* Ac₃O₄(N₃) in Cmmm, orthorhombic: r2SCANh unit cell volume (Z = 2) 364.0 Å³